r²SCAN shifted to the HSE06 gap predicts that Ba3Al4O9 (P-1) has an index of refraction at 589 nm for light polarized 27° from the c-axis of 1.71, a 589 nm refractive index along an indicatrix axis inclined at 39° to b of 1.71 and a refractive index at 589 nm for light polarized at 49° to a of 1.72. DFT (r2SCAN) gives Au7Ga3 (P63mc) an imaginary part of the interband dielectric function at 3 eV of 9.5 and an imaginary part of the interband dielectric function at 5 eV of 5.0. DFT (r2SCAN) gives BaSrPtO3 (C2/m) a √⟨u_a²⟩ of Pt at 298 K of 0.060 Å, a b-axis RMS displacement of Pt at 298 K of 0.058 Å, a square root of the c-axis mean-square displacement (MSD) of Pt at 298 K of 0.073 Å, a √⟨u_a²⟩ of O at 298 K of 0.131 Å, a b-axis RMS displacement of O at 298 K of 0.093 Å and a square root of the c-axis mean-square displacement (MSD) of O at 298 K of 0.115 Å. DFT (r2SCAN) gives Sr3Co3N5 (P-1) a Pugh ratio (K/G) of 2.24, a v_l of 5.63 km/s, a transverse speed of sound of 2.98 km/s, a mean sound speed of 3.33 km/s, a Debye temp. of 408 K and a κ_min of 1.1 W/mK. r²SCAN+rVV10 gives Ca3Al2Sb4 (C2/c) an EFG V_zz (Al) of 0.62 ×10²¹ V/m², an Al-site field-gradient asymmetry parameter of 0.76, an Al NQCC (absolute value) of 2.21 MHz and a highest-frequency Al NQR line of 0.608 MHz. DFT (r2SCAN) predicts that Ag2HgGeSe4 (Pmn2_1) has a mass per unit volume of 6.290 g/cm³, an avg. NN distance r_NN of 2.472 Å, a unit-cell parameter a of 8.243 Å, a cell parameter along the b axis of 7.372 Å, a cell length c of 6.993 Å and a Ge-site bond length averaged over the 4 nearest neighbours of 2.384 Å. DFT (r2SCAN) gives ZrPd9Te2 (P4/mmm) a Zr 4d PDOS at E_F (states/eV/Zr atom) of 0.40, a Pd 4d PDOS at E_F (states/eV/Pd atom) of 0.40, a Te 5s PDOS at E_F (states/eV/Te atom) of 0.051 and a Te 5p PDOS at E_F (states/eV/Te atom) of 0.84. r²SCAN+U gives Co4TeO8 (P-1) a Co–O nearest-neighbor distance of 1.88 Å and a Te–O nearest-neighbor distance of 1.92 Å. r²SCAN+rVV10 gives C9H10O2 (P2_1) a 46 component of the elastic stiffness tensor in Voigt notation of 2.8 GPa. r²SCAN+rVV10 predicts that F-43m InSb(110) on P63mc CdSe(10-10) has a work of separation W_sep of 0.345 J/m2, a shortest film–substrate distance of 2.67 Å and an interface dipole potential of -0.363 eV. r²SCAN with HSE06 band edges gives a Sn/Ge(001) Schottky contact an electron barrier height of 0.68 eV and a hole barrier height of -0.02 eV. DFT (r2SCAN) gives TbAuIn (P-62m) an elastic shear modulus of 40.6 GPa, a Young's modulus (Y) of 106 GPa, a Poisson ratio (ν) of 0.31, a mass per unit volume of 11.4 g/cm³, a bulk modulus of 93.0 GPa and a universal anisotropic index of 2.1.